Simulation summary

1. CrRhV3 (space group C2/m): r²SCAN unit cell volume (Z = 4) 262.4 Å³
2. AgSTe (space group P213): PBEsol unit-cell volume 274.0 Å³, number of atoms in the cell 12, volume per atom 22.83 Å³
3. Ti3Mo (space group Fm-3m): AM05 (remark: doubtful) volume of the unit cell 253.1 Å³, number of atoms in the cell 16
4. Sn2(SO4)F2 (space group P2): r2SCAN+rVV10 volume of the unit cell 136.2 Å³, number of atoms in the cell 9
5. CaAl2Si2-type BaMg2As2 (space group P-3m1): LDA unit cell volume (Z = 1) 128.4 Å³, volume per atom 25.67 Å³
6. In8AlGaP6Bi4 (space group C2): PBEsol conventional cell volume (40 atoms) 1151 Å³
7. SnSiC (space group Imm2): r²SCAN conventional cell volume 205.6 Å³, number of atoms in the cell 12
8. Br10Fe2Hf (space group P2/c): r2SCAN+rVV10 cell volume 754.8 Å³, number of formula units Z 2